First-principles data

According to PBE, monoclinic NbO10TaV2 (Pm) has a unit-cell volume of 225.6 Å³ and a number of atoms in the cell of 14.
At the HSEsol level, tetragonal RbTe2Tl (I4/mcm) shows a unit-cell volume (16 atoms) of 576.2 Å³.
According to r2SCAN, tetragonal SeSn2Te (P4/mmm) has a unit-cell volume of 119.2 Å³ and a number of formula units Z of 1.
According to Stillinger-Weber (force field), trigonal Cd2HgSeTe2 (P3m1) has a unit-cell volume of 190.6 Å³, a number of atoms in the cell of 6 and a volume per atom of 31.76 Å³.
At the SevenNet-0 (machine-learned potential) level, trigonal C7Ge3Sn2 (P3m1) (remark: doubtful: it relaxed to a cell whose proportions differ from the given one's by over 8%) shows a unit-cell volume (12 atoms) of 150.4 Å³.
According to r2SCAN, hexagonal AsPt2 (P6_3/mmc) has a unit-cell volume (Z = 2) of 102.4 Å³.
According to r2SCAN+rVV10, Ca4Bi2O (I4/mmm) has a unit-cell volume of 364.7 Å³, a number of atoms in the cell of 14 and a volume per atom of 26.05 Å³.
At the HSE06 level, orthorhombic CuPt5 (Cmmm) shows a unit-cell volume of 175.5 Å³ and a number of formula units Z of 2.
At the PBEsol level, Ir8Li3MgGe4 (I4/mmm) shows a unit-cell volume (Z = 2) of 422.0 Å³.
According to AM05, triclinic AgGeHgNaSSe3 (P1) has a unit-cell volume (8 atoms) of 212.2 Å³.
At the MACE-MPA-0+D3(BJ) (machine-learned potential) level, orthorhombic O4ScTa (Pnc2) shows a unit-cell volume of 140.7 Å³ and a number of formula units Z of 2.
According to WC, cubic S2W (Fd-3m) has a unit-cell volume (48 atoms) of 809.8 Å³ and a volume per atom of 16.87 Å³.